Calculated properties

Crystal; Symmetry; System; Method; Result
AsS (arsenic monosulfide); #60; O_{S}, 8d site (0.11, 0.39, 0.54), growth conditions most favorable to the defect; r²SCAN+rVV10 with HSE06 band edges; ΔH_f (E_F = E_VBM + E_g/2) 0.34 eV
LiTi2O4; #12; -; r²SCAN; "max. atomic moment 0.23 μ_B; saturation magnetization 0.00 T; magnetic energy difference ΔE = E_other − E_FM (lowest-energy other order) -14 meV per magnetic atom"